MS0 run on Co5Ga3 in Cmmm, orthorhombic finished: net magnetic moment = 6.26 μB per formula unit